Task: estimate the r2SCAN + SOC result for p-type conduction in PtSi3P2 [P1, triclinic] (remark: The undoped crystal's own electrons and holes change the coefficient by 10 μV/K or more up to 10¹⁹ per cm³ at 900 K, and the second set's often at heavier doping and lower temperature too. Those values hang on the gap, and on giving electrons and holes the same relaxation time. r2SCAN usually makes a gap too narrow. HSE06 gives these bands a gap of 1.00 eV).
Answer: highest power factor over relaxation time (with a coefficient of at least 100 microvolt per K, 300 K) 10 ×10¹⁰ W/(m K² s)

Task: estimate the HSE06 hybrid DFT result for C13H15NO5 [P-1, triclinic].
Answer: calculated least direct gap 3.50 eV and calculated band gap with spin-orbit coupling 3.41 eV

Task: estimate the r2SCAN+rVV10 result for RbSeO2F [Pnma, orthorhombic].
Answer: bulk modulus 23 GPa

Q: What does r2SCAN meta-GGA give for Sc4GeO8 [C2/m, monoclinic]?
A: The lowest optical phonon at the zone centre (negative if imaginary) is 105.3 cm⁻¹, the mean electronic relative permittivity is 4.079 and the long-wavelength refractive index (mean over directions) is 2.020.

Task: estimate the r2SCAN+rVV10 result for SrZn2Cl6 [C2/c, monoclinic].
Answer: nearest neighbours (Zn–Cl) 2.21 Å and nearest neighbours (Sr–Cl) 2.87 Å

Q: What does r2SCAN meta-GGA give for GdGaGe2O7 [P21/c, monoclinic] (at 600 kelvin)?
A: The frequency below which heat is carried in 100 nm grains (50%) is 60 cm-1 and the frequency below which heat is carried in 100 nm grains (90%) is 181 cm-1.

Q: What does r2SCAN+U give for spinel magnesium chromite?
A: The quadrupole coupling size (Cr) is 3.12 MHz, the highest NQR line (Cr) is 1.58 MHz, the field gradient Vzz (O) is -0.95 ×10²¹ V/m², the field gradient's asymmetry (O) is 0.05, the quadrupole coupling size (O) is 0.586 MHz and the highest NQR line (O) is 0.176 MHz.

Task: estimate the r2SCAN + SOC result for Bi2Sn2Se5 [P-3m1, trigonal] (remark: The undoped crystal's own electrons and holes change the coefficient by 10 μV/K or more up to 10¹⁹ per cm³ at 300 K, up to 10²⁰ at 600 K and up to 10²⁰ at 900 K, and the second set's often at heavier doping and lower temperature too. Those values hang on the gap, and on giving electrons and holes the same relaxation time. r2SCAN usually makes a gap too narrow. HSE06 gives these bands a gap of 0.14 eV).
Answer: undoped Seebeck coefficient with scattering by density of states (300 K) -53 μV/K, undoped Seebeck coefficient with scattering by density of states (600 K) -33 μV/K and undoped Seebeck coefficient with scattering by density of states (900 K) -55 μV/K

Q: What does r2SCAN meta-GGA give for CaTaSbO6 [P-31c, trigonal]?
A: The highest phonon frequency is 746 cm-1, the mean phonon frequency is 374 cm-1, the Debye temperature of the mean phonon frequency is 717 K, the widest phonon gap is 69 cm-1, the zero point energy is 69.5 meV/atom and the isochoric specific heat at 298 K is 0.381 J/(g K).

Q: What does PET-OMat-S (machine-learned potential) give for B6AsP3Sb2 [P1]?
A: The shear modulus (Hill average) is 110.8 GPa, the Young's modulus (Hill average) is 257.8 GPa, the highest zone-centre vibration of the computed cell is 764.1 cm⁻¹, the energy of mixing from B3As2Sb and B3P2Sb in the Imm2 structure is 3.846 meV/atom, the Poisson's ratio (Hill average) is 0.164 and the Vickers hardness (empirical estimate) is 16.73 GPa.

Q: What does r2SCAN meta-GGA give for La3Ni8Al [R3m]?
A: The nearest neighbours (Ni–Ni) is 2.44 Å, the nearest neighbours (Ni–Al) is 2.73 Å and the nearest neighbours (La–Ni) is 2.82 Å.

Task: estimate the HSE06 hybrid DFT result for Li3Cr2VO6 [C2/m, monoclinic].
Answer: calculated band gap 3.00 eV

Task: estimate the r2SCAN+rVV10 result for Sr2InSe4 [P-1, triclinic].
Answer: electron density of states mass 2.2 m_e, effective density of conduction states at 300 K 8.1e+19 per cm³, distance to the next conduction band 0.00 eV, hole mass 2.7 m_e, hole density of states mass 4.2 m_e and effective density of valence states at 300 K 2.1e+20 per cm³

Q: What does r2SCAN meta-GGA give for NiSc7Cl12 [R-3, rhombohedral]?
A: The elastic constant (C11) is 61.0 GPa, the elastic constant (C12) is 17.2 GPa, the elastic constant (C13) is 15.6 GPa, the elastic constant (C33) is 62.9 GPa, the elastic constant (C44) is 20.6 GPa and the elastic constant (C14) is 5.2 GPa.

Q: What does r2SCAN meta-GGA give for CaAg4Al6 [P-6m2]?
A: The resistivity times mean free path along worst axis is 21.9 ×10⁻¹⁶ Ω m².

Q: What does r2SCAN meta-GGA give for Ta4ZnC2As [P-6m2, hexagonal]?
A: The mean Bader basin volume (Ta) is 13.3 Å³, the mean Bader basin volume (Zn) is 18.7 Å³, the mean Bader basin volume (C) is 11.5 Å³ and the mean Bader basin volume (As) is 18.9 Å³.

Task: estimate the r2SCAN + SOC result for p-type conduction in BiSb3Te6 [R-3m, rhombohedral] (remark: The undoped crystal's own electrons and holes change the coefficient by 10 μV/K or more up to 10¹⁸ per cm³ at 300 K, up to 10¹⁹ at 600 K and up to 10²⁰ at 900 K, and the second set's often at heavier doping and lower temperature too. Those values hang on the gap, and on giving electrons and holes the same relaxation time. r2SCAN usually makes a gap too narrow. HSE06 gives these bands a gap of 0.14 eV).
Answer: Seebeck coefficient at 900 K (doping 1e+18 per cm³) 44 μV/K, Seebeck coefficient at 900 K (doping 1e+19 per cm³) 66 μV/K, Seebeck coefficient at 900 K (doping 1e+20 per cm³) 169 μV/K and Seebeck coefficient at 900 K (doping 1e+21 per cm³) 82 μV/K

Q: What does r2SCAN+rVV10 give for amorphous Zr62Nb31Zn7 oxide (remark: a learned potential made the glass)?
A: The density is 5.238 g/cm³, the Young's modulus is 115.396 GPa, the mean coordination of the cations is 6.171, the mean bond length is 2.081 Å and the formation energy is -3.284 eV/atom.

Task: estimate the r2SCAN meta-GGA result for lithium tetrafluoroantimonate(110) [P213, cubic] (terminated by SbF over F).
Answer: outer atoms move out from slab middle (Sb) -0.05 Å and outer atoms move out from slab middle (F) 0.36 Å

Q: What does r2SCAN meta-GGA give for Rb2Au2Sn [C2/c, monoclinic]?
A: The states at the Fermi level per eV per atom of its element (Au 5d) is 0.047, the states at the Fermi level per eV per atom of its element (Sn 5s) is 0.042 and the states at the Fermi level per eV per atom of its element (Sn 5p) is 0.52.

Task: estimate the r2SCAN meta-GGA result for Sc4Pd3Al [P4/mmm, tetragonal] (remark: metallic, and in good metals electrons carry most of the heat).
Answer: bulk over shear modulus 2.60, longitudinal sound speed 5.18 km/s, transverse sound speed 2.61 km/s, mean sound speed 2.93 km/s, Debye temperature 331 K and minimum lattice thermal conductivity 0.83 W/(m K)

Task: estimate the r2SCAN meta-GGA result for Sc6Cu5In [Cmmm, orthorhombic].
Answer: states at the Fermi level per eV per atom of its element (Sc 3d) 0.76, states at the Fermi level per eV per atom of its element (Cu 3d) 0.10, states at the Fermi level per eV per atom of its element (In 5s) 0.022 and states at the Fermi level per eV per atom of its element (In 5p) 0.40

Task: estimate the r2SCAN+rVV10 and r2SCAN result for hafnium diselenide [R-3m, rhombohedral].
Answer: electron Frohlich coupling 1.33, electron polaron binding 31 meV, electron polaron mass 0.55 m_e, hole Frohlich coupling 1.18, hole polaron binding 27 meV and hole polaron mass 0.48 m_e

Q: What does r2SCAN meta-GGA give for LaCu2Sn [P63/mmc, hexagonal]?
A: The plasma frequency is 3.89 eV, the rms Fermi velocity is 3.59 ×10⁵ m/s, the resistivity times mean free path is 14.0 ×10⁻¹⁶ Ω m², the lowest plasma frequency is 3.08 eV, the highest plasma frequency is 4.23 eV and the resistivity times mean free path along best axis is 12.7 ×10⁻¹⁶ Ω m².